crystal  space group  system  method  result
Cu2HgSiSeS3  Cm  (110) surface plane, half a plane of Hg termination above Se and, on the other side, half a plane of Hg termination above S  DFT-r2SCAN  averaged surface energy E_surf 0.42 J m⁻²; half the trace of the mean surface stress tensor (tensile positive) -0.1 N/m
Pt3Al2  P-3m1  -  DFT-r2SCAN  intraband plasma frequency 6.30 eV; rms band velocity at the Fermi level 5.90 ×10⁵ m/s; product of resistivity and mean free path 9.63 ×10⁻¹⁶ Ω m²; ω_p,min 6.18 eV; maximum plasma energy ħω_p 6.35 eV; product of bulk resistivity and mean free path (ρ_0λ) along the optimal axis 9.28 ×10⁻¹⁶ Ω m²
Ba12AgAu6  Im-3  -  DFT-r2SCAN  bulk modulus K 14 GPa
Rb2WI2Cl4  I4/mmm  -  DFT-HSE06  max. abs. magnetic moment per W atom (within atomic spheres) 1.21 Bohr magnetons
AsP3  Pm  temperature: 600 K  r²SCAN+rVV10  κ_ph ∥ a 3.5 W m-1 K-1; lattice thermal conductivity along the b axis 8.2 W m-1 K-1; lattice thermal conductivity along [001] 2.3 W m-1 K-1
Sr3Cr2O8  R-3m  -  revPBE  local spin moment on Cr 0.74 Bohr magnetons
Y5AuAl4  P4/mmm  -  DFT-r2SCAN  D(E_F) 0.49 per eV per atom
ScTi3  Pmmn  -  DFT-r2SCAN  imaginary dielectric function ε_2 (interband only) at 3 eV 15; imaginary dielectric function ε_2 (interband only) at 5 eV 5.8